Simulation summary

| compound | space group | functional | remark | result |
|---|---|---|---|---|
| FeRhPdMn intermetallic | #119 | LDA | - | total magnetic moment per formula unit 0.03 μ_B |
| potassium zirconium selenide (KZr4Se8) | #166 | r2SCAN | - | total spin moment per formula unit 0.00 μB |
| iron platinum arsenide (Fe3PtAs8) | #10 | r2SCAN | - | total spin moment 0.13 μB per formula unit |
| RuPtIn2 intermetallic | #225 | r2SCAN+rVV10 | - | total magnetic moment per formula unit 0.00 μB |
| LaCu4Al2 | I4/mmm | r2SCAN | - | total magnetic moment 0.00 μB/formula unit |
| ThCr2Si2-type LaCo2Si2 | - | r2SCAN | - | net magnetic moment 0.00 μB per formula unit |
| Ti2CoCu | P4/mmm | PBEsol+SOC | - | magnetic moment per formula unit 0.47 μB |
| Tl12GeO4(TeO3)4 | #217 | HSE06 | - | magnetic moment 0.00 μB/formula unit |
| KBrCl | #139 | r2SCAN+rVV10 | - | net moment per formula unit 0.00 μB |
| Ba3P2F4 | #20 | r2SCAN | - | total magnetic moment per formula unit 0.00 μ_B |
| V12Au3Al intermetallic | #47 | r2SCAN | - | total magnetic moment per formula unit 0.00 μB |
| CoPtNi2Al4 intermetallic | #139 | PBE | another spin order may be lower | total spin moment 0.96 μB/formula unit |
| Rh2VSn intermetallic | #139 | optB88-vdW | - | net magnetic moment 1.27 μB/formula unit |
| Ba3O2(O2) | #139 | r2SCAN | - | magnetic moment per formula unit 0.00 μB |
| magnesium palladium indium antimonide (MgPdInSb3) | #8 | r2SCAN+rVV10 | - | magnetic moment 0.00 μB per formula unit |
| cobalt indium tin germanide (Co3InSnGe) | #65 | r2SCAN | - | total magnetic moment 0.00 μB per formula unit |